{"compound": "MgPtGe", "space_group": "F4̄3m", "method": "DFT-PBE", "unit cell volume [Å³]": 227.5, "number of formula units Z": 4}
{"compound": "B₂NP", "space_group": "P6̄m2", "method": "DFT (LDA)", "unit cell volume [Å³]": 46.55, "number of formula units Z": 1}
{"compound": "Y₂FeCoSi₂", "space_group": "P4̄m2", "method": "DFT (r2SCAN)", "unit cell volume [Å³]": 105.9, "number of formula units Z": 1}
{"compound": "K₂RhF₆", "space_group": "P3̄m1", "method": "DFT-PBEsol", "unit cell volume (9 atoms) [Å³]": 130.6, "volume per atom [Å³]": 14.51}
{"compound": "Hg₂SeTe", "space_group": "P3m1", "method": "DFT-PBEsol", "unit cell volume [Å³]": 126.7, "number of atoms in the cell": 4, "volume per atom [Å³]": 31.67}
{"compound": "hexagonal ZnS", "method": "PET-OMAD-S (machine-learned potential)", "unit cell volume [Å³]": 76.90, "number of formula units Z": 2, "volume per atom [Å³]": 19.23}
{"compound": "NiFe2MoO6", "space_group": "R3", "method": "PBE+U", "unit cell volume (hexagonal axes) [Å³]": 332.1, "number of atoms in the cell": 30}
{"compound": "ReRu₃Si₄", "space_group": "R3", "method": "DFT (r2SCAN)", "unit cell volume (hexagonal axes, 24 atoms) [Å³]": 315.8}
{"compound": "Si₃GeS₈", "space_group": "P1", "method": "r2SCAN+D3(BJ)", "unit cell volume [Å³]": 278.5, "number of formula units Z": 1}
{"compound": "RbN₃", "space_group": "R3̄m", "method": "DFT-PBEsol", "unit cell volume (hexagonal axes) [Å³]": 276.9, "number of formula units Z": 3}
{"compound": "Sr₅Nb₄O₁₅", "space_group": "P3̄m1", "method": "hybrid DFT (HSE06)", "unit cell volume (24 atoms) [Å³]": 318.2, "volume per atom [Å³]": 13.26}
{"compound": "Al₂AsBi", "space_group": "R3m", "method": "DFT (r2SCAN)", "unit cell volume (hexagonal axes) [Å³]": 654.8, "number of atoms in the cell": 24}
{"compound": "Tl5HgVO6", "space_group": "P-31c", "method": "PBE+U", "unit cell volume (Z = 2) [Å³]": 467.7}
{"compound": "MgCu₂", "space_group": "Fd3̄m", "method": "r2SCAN+rVV10", "unit cell volume [Å³]": 333.4, "number of atoms in the cell": 24}
{"compound": "Y₃InN₄", "space_group": "Pm3̄m", "method": "r2SCAN+rVV10", "unit cell volume [Å³]": 113.4, "number of formula units Z": 1}
{"compound": "ZnTl2SiP4", "space_group": "I-42m", "method": "WC", "unit cell volume [Å³]": 367.1, "number of atoms in the cell": 16}
{"compound": "CsCl-type TlBr", "method": "optB86b-vdW", "unit cell volume [Å³]": 62.24, "number of formula units Z": 1}
{"compound": "Cd2V2O7", "space_group": "C2/m", "method": "PET-MAD-S 1.6 (machine-learned potential)", "unit cell volume (Z = 2) [Å³]": 309.1, "volume per atom [Å³]": 14.05}
{"compound": "Cu₂OSe", "space_group": "P6̄m2", "method": "DFT-PBE", "unit cell volume [Å³]": 52.94, "number of formula units Z": 1}
{"compound": "YSc₂Al₃N₆", "space_group": "P3m1", "method": "DFT-PBEsol", "unit cell volume (12 atoms) [Å³]": 123.0}
{"compound": "C₁₂Br₈N₄S₂", "space_group": "C2/m", "method": "r2SCAN+rVV10", "unit cell volume [Å³]": 942.7, "number of formula units Z": 2}
{"compound": "AgPd₇O₁₂", "space_group": "P2/m", "method": "r2SCAN+U", "unit cell volume [Å³]": 228.4, "number of atoms in the cell": 20}
{"compound": "CaPdMnGe₂", "space_group": "I4̄m2", "method": "DFT (r2SCAN)", "unit cell volume (Z = 2) [Å³]": 187.3}
{"compound": "TbInS₂", "space_group": "R3̄m", "method": "MACE-MPA-0 (machine-learned potential)", "unit cell volume (hexagonal axes, Z = 3) [Å³]": 318.1}
{"compound": "LiDyO₂", "space_group": "R3̄m", "method": "r2SCAN+rVV10", "unit cell volume (hexagonal axes) [Å³]": 144.6, "number of formula units Z": 3}
{"compound": "KLu₂FeO₆", "space_group": "R3̄", "method": "hybrid DFT (HSE06)", "unit cell volume (hexagonal axes) [Å³]": 412.2, "number of formula units Z": 3, "volume per atom [Å³]": 13.74}
{"compound": "Ba2BiInO6", "space_group": "Fm-3m", "method": "DFT (r2SCAN)", "unit cell volume (40 atoms) [Å³]": 606.0}
{"compound": "Hg2Zn4Se5Te", "space_group": "P3m1", "method": "SevenNet-l3i5 (machine-learned potential)", "unit cell volume [Å³]": 321.8, "number of formula units Z": 1}
{"compound": "TaAlCo₃Ni", "space_group": "R3m", "method": "DFT-PBEsol", "unit cell volume (hexagonal axes) [Å³]": 214.6, "number of atoms in the cell": 18}
{"compound": "A15 Nb₃Ge", "method": "DFT (r2SCAN)", "unit cell volume [Å³]": 136.3, "number of atoms in the cell": 8}
{"compound": "PdSe₂", "space_group": "Pa3̄", "method": "PET-OMat-S (machine-learned potential)", "unit cell volume (Z = 4) [Å³]": 247.8}
{"compound": "Ba3GeO4", "space_group": "P-4", "method": "DFT (r2SCAN)", "unit cell volume [Å³]": 634.9, "number of formula units Z": 4, "volume per atom [Å³]": 19.84}